Formula  Space group  Method  Result
tetragonal AlPSe4  I-4  PET-OMat-S (machine-learned potential)  unit cell volume 335.3 Å³; number of atoms in the cell 12
monoclinic Ir2Ge5  C2/c  DFT (r2SCAN)  unit cell volume (Z = 4) 473.2 Å³
tetragonal ordered Ba0.5Sr0.5TiO3  I4mm  DFT (PBE)  unit cell volume 258.6 Å³; number of atoms in the cell 20
monoclinic Pt5Ag6  C2/m  DFT (r2SCAN)  unit cell volume (Z = 2) 357.4 Å³
monoclinic ordered Cd0.25Zn0.75Te  Pm  DFT (PBEsol)  unit cell volume (8 atoms) 233.8 Å³
orthorhombic Mg5TiGa2  C222  SOGGA  unit cell volume 302.7 Å³; number of atoms in the cell 16; volume per atom 18.92 Å³
trigonal In2AlSb3  P3m1  PET-OMAD-S (machine-learned potential)  unit cell volume (6 atoms) 195.9 Å³; volume per atom 32.65 Å³
orthorhombic Ti2Zn3Al3  Pmmm  DFT (r2SCAN)  unit cell volume 119.2 Å³; number of atoms in the cell 8
tetragonal CoMnF4  I41md  r2SCAN+U  unit cell volume (24 atoms) 298.8 Å³
monoclinic ordered Cs1.5Rb0.5NpSe3  C2/m  r2SCAN+rVV10  unit cell volume 847.2 Å³; number of atoms in the cell 24
Ag  Fm-3m  MEAM (force field)  unit cell volume (4 atoms) 67.57 Å³
alpha-MoO3  -  DFT-LDA  unit cell volume 190.0 Å³; number of atoms in the cell 16